According to PBEsol+DMFT, NbTaGe in P4/nmm has an electronic heat capacity coefficient of 4.290 mJ/(mol K²).

At the PBEsol+DMFT level, V3PtS3Se5 in No. 156 (with the lattice vectors of Sn3PtS3Se5) shows an electronic heat capacity coefficient of 191.8 mJ/(mol K²).

At the PBEsol+DMFT level, TaCrC in No. 156 (-0.75% biaxial strain parallel to (11-20)) shows an electronic heat capacity coefficient of 3.606 mJ/(mol K²).

According to PBEsol+DMFT, TiTa5Pt2 in No. 115 has an electronic heat capacity coefficient of 12.944 mJ/(mol K²).

At the PBEsol+DMFT level, La4CuO7 in No. 12 shows an electronic heat capacity coefficient of 2.50 mJ/(mol K²).

According to PBEsol+DMFT, Au3VO4 in No. 121 has an electronic heat capacity coefficient of 4.416 mJ/(mol K²).

At the PBEsol+DMFT level, Y3Co7Ir2 in No. 166 shows an electronic heat capacity coefficient of 89.74 mJ/(mol K²).

At the PBEsol+DMFT level, CuPS in Pmn21 shows an electronic heat capacity coefficient of 1.980 mJ/(mol K²).

According to PBEsol+DMFT, V6Ga2C in No. 139 has an electronic heat capacity coefficient of 32.481 mJ/(mol K²).

At the PBEsol+DMFT level, the (110) surface plane of ordered Ta0.5Nb0.5W in No. 225 (film thickness 4.5 Å) shows an electronic heat capacity coefficient of 6.750 mJ/(mol K²).

According to PBEsol+DMFT, Ti2Al2C3 in No. 12 (with the lattice vectors of Hf2Al2C3) has an electronic heat capacity coefficient of 9.457 mJ/(mol K²).

According to PBEsol+DMFT, Fe7Mn3 in No. 156 (remark: doubtful: the result may owe much to the strain of another method's geometry) has an electronic heat capacity coefficient of 43.85 mJ/(mol K²).

According to PBEsol+DMFT, Zr3VRu4 in No. 229 has an electronic heat capacity coefficient of 21.208 mJ/(mol K²).

At the PBEsol+DMFT level, ScFeRuCP in No. 36 shows an electronic heat capacity coefficient of 6.090 mJ/(mol K²).

At the PBEsol+DMFT level, TiNi in P4/nmm shows an electronic heat capacity coefficient of 7.854 mJ/(mol K²).

According to PBEsol+DMFT, NbWS2Te2 in P3m1 has an electronic heat capacity coefficient of 13.584 mJ/(mol K²).